First-principles data

- Cd1 Cl2 F2 Rb2 (space group I4/mmm, tetragonal): r²SCAN+rVV10 rubidium phonon band centre 85 1/cm, cadmium phonon band centre 129 1/cm, chlorine phonon band centre 151 1/cm, fluorine phonon band centre 211 1/cm
- Be2(AsO4)(OH)·2H2O (space group P21/c, monoclinic): r²SCAN+rVV10 beryllium phonon band centre 679 1/cm, hydrogen phonon band centre 1673 1/cm, arsenic phonon band centre 336 1/cm, oxygen phonon band centre 480 1/cm
- Cl4 Cs2 Mg1 (space group Pnma, orthorhombic): r²SCAN+rVV10 cesium phonon band centre 52 1/cm, magnesium phonon band centre 296 1/cm, chlorine phonon band centre 132 1/cm
- vacancy-ordered double perovskite Rb2ZrCl6 (space group Fm-3m): r²SCAN+rVV10 rubidium phonon band centre 59 1/cm, zirconium phonon band centre 180 1/cm, chlorine phonon band centre 160 1/cm
- O9 Ti3 V2 (space group C2/c, monoclinic): r²SCAN+U titanium phonon band centre 288 1/cm, vanadium phonon band centre 283 1/cm, oxygen phonon band centre 444 1/cm
- ordered CdTe0.2S0.8 (space group R3m, rhombohedral): r²SCAN+rVV10 cadmium phonon band centre 98 1/cm, tellurium phonon band centre 114 1/cm, sulfur phonon band centre 241 1/cm
- Ag1 F12 Ta2 (space group P-1, triclinic): r²SCAN+rVV10 silver phonon band centre 150 1/cm, tantalum phonon band centre 172 1/cm, fluorine phonon band centre 315 1/cm
- Al1 O4 Sc1 Zn1 (space group Imma, orthorhombic): DFT-r2SCAN zinc phonon band centre 180 1/cm, scandium phonon band centre 309 1/cm, aluminum phonon band centre 391 1/cm, oxygen phonon band centre 474 1/cm
- ice XI (H2O): r²SCAN+rVV10 hydrogen phonon band centre 1707 1/cm, oxygen phonon band centre 381 1/cm
- ordered CdTe0.25Se0.75 (space group Pmm2, orthorhombic): r²SCAN+rVV10 cadmium phonon band centre 98 1/cm, tellurium phonon band centre 111 1/cm, selenium phonon band centre 146 1/cm
- Al1 Ba1 Bi1 O4 (space group P21/m, monoclinic): DFT-r2SCAN barium phonon band centre 96 1/cm, bismuth phonon band centre 108 1/cm, aluminum phonon band centre 475 1/cm, oxygen phonon band centre 402 1/cm
- In2 O6 V1 Zn1 (space group P1, triclinic): r²SCAN+U zinc phonon band centre 173 1/cm, indium phonon band centre 169 1/cm, vanadium phonon band centre 321 1/cm, oxygen phonon band centre 433 1/cm
- Al2 Ti1 (space group I41/amd, tetragonal): DFT-r2SCAN titanium phonon band centre 234 1/cm, aluminum phonon band centre 280 1/cm
- MgMn2S4 (space group P2/m): DFT-r2SCAN magnesium phonon band centre 241 1/cm, manganese phonon band centre 173 1/cm, sulfur phonon band centre 238 1/cm
- SiSe2 (space group P21/c): r²SCAN+rVV10 silicon phonon band centre 368 1/cm, selenium phonon band centre 143 1/cm
- Cr1 N2 (space group P-6m2, hexagonal): DFT-r2SCAN chromium phonon band centre 414 1/cm, nitrogen phonon band centre 701 1/cm
- Ca1 F1 Se2 Y1 (space group P4/nmm, tetragonal): DFT-r2SCAN first moment of the normalized phonon density of states 166 1/cm, Debye temperature from the mean phonon frequency 319 K, max. phononic bandgap width 0 1/cm, zero-point energy (ZPE) 30.9 meV atom⁻¹, specific isochoric heat capacity c_v at T = 298 K 0.383 J/g·K
- monoclinic As2Se3 (space group P21/c): r²SCAN+rVV10 arsenic phonon band centre 163 1/cm, selenium phonon band centre 135 1/cm
- Ba1 O3 Ta1 (space group Pm-3m, cubic): DFT-r2SCAN first moment of the normalized phonon density of states 306 1/cm, Debye temperature from the mean phonon frequency 587 K, max. phononic bandgap width 78 1/cm, zero-point energy (ZPE) 56.9 meV atom⁻¹, specific isochoric heat capacity c_v at T = 298 K 0.277 J/g·K
- F5 K1 Na1 Nb1 O1 (space group Pna21, orthorhombic): DFT-r2SCAN potassium phonon band centre 124 1/cm, sodium phonon band centre 207 1/cm, niobium phonon band centre 264 1/cm, oxygen phonon band centre 420 1/cm, fluorine phonon band centre 282 1/cm
- Co1 Cr1 Mn1 O4 (space group P4122, tetragonal): r²SCAN+U cobalt phonon band centre 208 1/cm, manganese phonon band centre 286 1/cm, chromium phonon band centre 323 1/cm, oxygen phonon band centre 459 1/cm
- As4 S4 (space group C2/c, monoclinic): r²SCAN+rVV10 arsenic phonon band centre 164 1/cm, sulfur phonon band centre 247 1/cm
- Ag1 Sc1 Se3 Sr1 (space group P21/m, monoclinic): DFT-r2SCAN silver phonon band centre 93 1/cm, strontium phonon band centre 101 1/cm, scandium phonon band centre 184 1/cm, selenium phonon band centre 133 1/cm
- O3 Sr1 V1 (space group P21/m, monoclinic): r²SCAN+U strontium phonon band centre 134 1/cm, vanadium phonon band centre 339 1/cm, oxygen phonon band centre 417 1/cm